| compound | symmetry | functional | remark | result |
|---|---|---|---|---|
| Cu1 Ge1 Li1 | P4/nmm, No. 129 | r2SCAN | - | magnetic moment 0.00 μB per formula unit |
| Ca1 Fe1 In1 | Pnma, No. 62 | r2SCAN | - | net moment 0.00 μB/formula unit |
| Ce2Y2UO10 | R-3m | r2SCAN | - | net magnetic moment 0.00 μB/formula unit |
| Sb1 Se1 Y2 | R-3m, No. 166 | r²SCAN+rVV10 | - | magnetic moment per formula unit 0.00 μB |
| Mo3 O16 Sb1 Sn3 V1 | Pm, No. 6 | r2SCAN | - | net magnetic moment 0.00 μB per formula unit |
| Fe4 Ga3 Ge1 | P4/mmm, No. 123 | PBEsol | another spin order may be lower | net magnetic moment 1.61 μB per formula unit |
| Ge1 Mn1 Sr1 | P4/nmm, No. 129 | PBEsol | other calculations of this phase find no net moment | magnetic moment 2.19 μB per formula unit |
| C1 Y5 | R-3m, No. 166 | r2SCAN | the magnetic order is undecided | magnetic moment per formula unit 1.6 μB |
| Tl2Ba2CuO6 | I4/mmm | r2SCAN | - | net magnetic moment 0.00 μB/formula unit |
| Co2 O8 Pt3 | P4_332, No. 212 | r2SCAN | - | total spin moment 0.00 μB/formula unit |
| vacancy-ordered double perovskite Rb2TeCl6 | Fm-3m, No. 225 | r²SCAN+rVV10 | - | net magnetic moment 0.00 μB/formula unit |
| Co1 Ir1 W2 | P4/mmm, No. 123 | r2SCAN | - | net moment per formula unit 0.00 μB |
| Cs1 Gd1 Te4 | P4/nbm, No. 125 | HISS | other calculations of this phase find no net moment | net magnetic moment 7.00 μB/formula unit |
| B8 Ga2 Sn2 Ti7 | Pmn2_1, No. 31 | r2SCAN | - | net moment 0.00 μB/formula unit |
| Mn2 Ni3 Si1 | P6_3/mmc, No. 194 | r2SCAN | - | net magnetic moment 0.00 μB per formula unit |
| L10 PtFe | P4/mmm, No. 123 | LAK | not the ground state | magnetic moment 0.00 μB per formula unit |
| TaCo2Al | Fm-3m | PBEsol | - | total magnetic moment 1.95 μB/formula unit |
| Be1 C1 O3 | Pma2, No. 28 | PBE0 | - | magnetic moment 0.00 μB per formula unit |
| Cl2 I1 Ru1 | Cmcm, No. 63 | r²SCAN+rVV10 | - | total spin moment 0.26 μB/formula unit |
| monoclinic Gd2MoO6 | - | r²SCAN+U+rVV10 | the magnetic order is undecided | total spin moment per formula unit 0.00 μB |
| B3 Re2 | R-3m, No. 166 | r²SCAN+rVV10 | - | net magnetic moment 0.00 μB/formula unit |
| Be1 Ga1 Gd1 | P6_3/mmc, No. 194 | r2SCAN | - | magnetic moment 7.39 μB/formula unit |
| Se5 V2 | Cmmm, No. 65 | PBEsol | another spin order may be lower | net moment per formula unit 0.93 μB |
| Cl6 I2 Li1 Nb1 | P2/m, No. 10 | r²SCAN+rVV10 | - | total spin moment 0.00 μB per formula unit |
| Mg2Cr2S5 | Pmc21 | r²SCAN+rVV10 | the magnetic order is undecided | total spin moment 6.00 μB per formula unit |
| CaCu5-type LaNi5 | P6/mmm | PBE | - | total spin moment 1.12 μB/formula unit |
| N5 O3 Ra1 Ti5 Zr1 | I4/mmm, No. 139 | r2SCAN | - | magnetic moment 0.00 μB per formula unit |
| Mn5 Te4 | I4/m, No. 87 | PBEsol | another spin order may be lower | magnetic moment 9.00 μB per formula unit |
| Ba2 F11 Mn2 Rb1 | I4/mmm, No. 139 | r²SCAN+U | - | total spin moment 0.00 μB/formula unit |
| hexagonal FeGe | - | revTPSS | in its own antiferromagnetic order | net magnetic moment 0.00 μB per formula unit |
| Cr1 Mg2 O6 Ta1 | P2_1/m, No. 11 | r²SCAN+U | - | magnetic moment per formula unit 0.00 μB |
| Co1 F5 Y1 | C2/c, No. 15 | HSE06 | other calculations of this phase find no net moment | magnetic moment 3.00 μB/formula unit |